{"formula": "Sr2MgAl", "sg": "P4/mmm", "xc": "DFT-r2SCAN", "reflectance at 450 nm [%]": 58, "reflectance at 550 nm [%]": 61, "reflectance at 633 nm [%]": 61, "reflectance at 650 nm [%]": 60}
{"formula": "TiFe4Pt", "sg": "F-43m", "xc": "DFT-r2SCAN", "reflectance at 450 nm [%]": 53, "reflectance at 550 nm [%]": 61, "reflectance at 633 nm [%]": 61, "reflectance at 650 nm [%]": 62}
{"formula": "palladium silver sulfide (Pd6Ag5S)", "sg": "Immm", "xc": "DFT-r2SCAN", "reflectance at 450 nm [%]": 50, "reflectance at 550 nm [%]": 54, "reflectance at 633 nm [%]": 59, "reflectance at 650 nm [%]": 60}
{"formula": "intermetallic NdNiIn4", "sg": "Cmcm", "xc": "DFT-r2SCAN", "reflectance at 450 nm [%]": 60, "reflectance at 550 nm [%]": 61, "reflectance at 633 nm [%]": 59, "reflectance at 650 nm [%]": 59}
{"formula": "intermetallic Mg6ZnIn", "sg": "P4/mmm", "xc": "DFT-r2SCAN", "reflectance at 450 nm [%]": 84, "reflectance at 550 nm [%]": 83, "reflectance at 633 nm [%]": 88, "reflectance at 650 nm [%]": 89}
{"formula": "intermetallic Sr2IrZn2", "sg": "C2/m", "xc": "DFT-r2SCAN", "reflectance at 450 nm [%]": 48, "reflectance at 550 nm [%]": 48, "reflectance at 633 nm [%]": 48, "reflectance at 650 nm [%]": 48}
{"formula": "intermetallic Mg2Ag6Sn", "sg": "C2/m", "xc": "DFT-r2SCAN", "reflectance at 450 nm [%]": 69, "reflectance at 550 nm [%]": 72, "reflectance at 633 nm [%]": 71, "reflectance at 650 nm [%]": 71}
{"formula": "intermetallic HfZr5In6", "sg": "Immm", "xc": "DFT-r2SCAN", "reflectance at 450 nm [%]": 45, "reflectance at 550 nm [%]": 45, "reflectance at 633 nm [%]": 49, "reflectance at 650 nm [%]": 49}
{"formula": "lanthanum magnesium telluride (La6MgTe8)", "sg": "Fm-3m", "xc": "r2SCAN+rVV10", "reflectance at 450 nm [%]": 24, "reflectance at 550 nm [%]": 16, "reflectance at 633 nm [%]": 16, "reflectance at 650 nm [%]": 16}
{"formula": "Nb5V2Mo4", "sg": "C2/m", "xc": "DFT-r2SCAN", "reflectance at 450 nm [%]": 58, "reflectance at 550 nm [%]": 61, "reflectance at 633 nm [%]": 61, "reflectance at 650 nm [%]": 62}
{"formula": "intermetallic Ni5Ir2Ga", "sg": "Fmmm", "xc": "DFT-r2SCAN", "reflectance at 450 nm [%]": 62, "reflectance at 550 nm [%]": 66, "reflectance at 633 nm [%]": 67, "reflectance at 650 nm [%]": 67}
{"formula": "Am2Bi", "sg": "I4/mmm", "xc": "r2SCAN+rVV10", "reflectance at 450 nm [%]": 37, "reflectance at 550 nm [%]": 35, "reflectance at 633 nm [%]": 33, "reflectance at 650 nm [%]": 33}
{"formula": "Sc4InSiN2", "sg": "P-6m2", "xc": "DFT-r2SCAN", "reflectance at 450 nm [%]": 45, "reflectance at 550 nm [%]": 52, "reflectance at 633 nm [%]": 53, "reflectance at 650 nm [%]": 54}
{"formula": "intermetallic LaCu2Ga3", "sg": "P6/mmm", "xc": "DFT-r2SCAN", "reflectance at 450 nm [%]": 55, "reflectance at 550 nm [%]": 60, "reflectance at 633 nm [%]": 65, "reflectance at 650 nm [%]": 66}
{"formula": "KCuTiSeS2", "sg": "P21/m", "xc": "DFT-r2SCAN", "reflectance at 450 nm [%]": 23, "reflectance at 550 nm [%]": 33, "reflectance at 633 nm [%]": 33, "reflectance at 650 nm [%]": 33}
{"formula": "intermetallic Mg3Pd4Zn", "sg": "I4/mmm", "xc": "DFT-r2SCAN", "reflectance at 450 nm [%]": 51, "reflectance at 550 nm [%]": 61, "reflectance at 633 nm [%]": 68, "reflectance at 650 nm [%]": 70}